[r²SCAN+rVV10] Sb₂S (space group P3̄m1): volume = 27.4 Å³ per atom
[r²SCAN+rVV10] C₂₄H₃₀N₄NiO₂ (space group P1̄): volume = 8.9 Å³ per atom
[r²SCAN+rVV10] NbPd₃Te₃ (space group P6₃/mcm): volume = 22.8 Å³ per atom
[r2SCAN meta-GGA] ScRhBi₂ (space group P4/nmm): volume = 23.1 Å³ per atom